Ag₂RuO₂F₄ (C2/m, monoclinic) by PET-OMat-S (machine-learned potential) (remark: doubtful: it relaxed to a cell whose proportions differ from the given one's by over 8%) → unit-cell volume (18 atoms) 334.4 Å³
IrRu (Pm3̄m, cubic) by SevenNet-l3i5 (machine-learned potential) → unit-cell volume (Z = 1) 28.62 Å³
Al₄CuRh₃ (P4/mmm, tetragonal) by GGA-PBEsol → unit-cell volume (Z = 1) 104.6 Å³, volume per atom 13.07 Å³
Ni₄W₂Ta₃ (R3̄m, rhombohedral) by r²SCAN → unit-cell volume (hexagonal axes) 1129 Å³, number of atoms in the cell 81
CsVSe2 (I4122) by r2SCAN+rVV10 → unit-cell volume (Z = 8) 1181 Å³, volume per atom 36.92 Å³
AuAl (P-6m2) by PET-OMAD-S (machine-learned potential) → unit-cell volume 36.42 Å³, number of formula units Z 1
NbBO₄ (I4₁/a, tetragonal) by r²SCAN → unit-cell volume 196.1 Å³, number of formula units Z 4, volume per atom 8.170 Å³
PbFeO(BO3) (Pnma) by LAK → unit-cell volume (Z = 4) 361.2 Å³
Co₂HfP₂ (I4/mmm, tetragonal) by r²SCAN → unit-cell volume (Z = 2) 125.5 Å³
NiSrBr₆ (R3̄m, rhombohedral) by HSE (remark: doubtful: it relaxed to a cell whose proportions differ from the given one's by over 8%) → unit-cell volume (hexagonal axes) 833.9 Å³, number of atoms in the cell 24
SnNi₆Sr₂ (C2/m, monoclinic) by r²SCAN → unit-cell volume (Z = 2) 301.9 Å³
Ga₆Ag₇Te₁₃ (C2, monoclinic) by r²SCAN → unit-cell volume (Z = 2) 1597 Å³, volume per atom 30.71 Å³
RuThTe (F4̄3m, cubic) by r²SCAN → unit-cell volume 298.2 Å³, number of formula units Z 4
Cs5CuSb2 (R-3m) by r2SCAN+D3(BJ)-ATM → unit-cell volume (hexagonal axes) 1049 Å³, number of formula units Z 3
BaS₂H₂ (P3̄m1, trigonal) by r2SCAN+rVV10 → unit-cell volume (5 atoms) 122.8 Å³
Ga₃Rh₂RuSc₃ (P6̄2m, hexagonal) by r²SCAN → unit-cell volume (Z = 1) 148.7 Å³
TlZnGaCl4 (P21/m) by r2SCAN+rVV10 → unit-cell volume 372.7 Å³, number of atoms in the cell 14
In4NAs3 (R3m) by PET-OMAD-S (machine-learned potential) → unit-cell volume (hexagonal axes, 24 atoms) 596.1 Å³, volume per atom 24.84 Å³
Al₂ZnSe₄ (Fd3̄m, cubic) by r²SCAN → unit-cell volume (56 atoms) 1187 Å³
Heusler Ni2MnSn (Fm-3m) by r2SCAN+D4 → unit-cell volume 216.2 Å³, number of atoms in the cell 16
O (Cmcm, orthorhombic) by HSE06+D3 → unit-cell volume (8 atoms) 98.81 Å³, volume per atom 12.35 Å³
Y₃CaLi₂S₆ (C2/m, monoclinic) by HSE → unit-cell volume 500.8 Å³, number of formula units Z 2
Ca₂SiO₄ (C2/c, monoclinic) by r²SCAN → unit-cell volume 726.3 Å³, number of formula units Z 8
In2Ga3N4Sb (R3m) by BEEF-vdW → unit-cell volume (hexagonal axes, 30 atoms) 519.6 Å³
RuZrWN2 (R3m) by GGA-PBEsol → unit-cell volume (hexagonal axes, Z = 3) 177.4 Å³
GaMgN (P4/nmm, tetragonal) by GGA-PBEsol → unit-cell volume (6 atoms) 74.74 Å³
Mo₆CaO₁₂ (I4/m, tetragonal) by HSE → unit-cell volume (76 atoms) 871.0 Å³
Cr6GaGe (Pm-3) by GGA-PBEsol → unit-cell volume (8 atoms) 92.98 Å³
CsMgFeS3 (Ama2) by r2SCAN+rVV10 → unit-cell volume 649.9 Å³, number of atoms in the cell 24
Fe₃Ta (Pm3̄m, cubic) by r²SCAN (remark: doubtful) → unit-cell volume (Z = 1) 51.30 Å³, volume per atom 12.83 Å³
AsSeI (P2₁/c, monoclinic) by revPBE (remark: it relaxed far from the starting structure) → unit-cell volume (Z = 4) 738.1 Å³, volume per atom 61.51 Å³
WK₂O₄ (C2/m, monoclinic) by r²SCAN → unit-cell volume (Z = 4) 513.2 Å³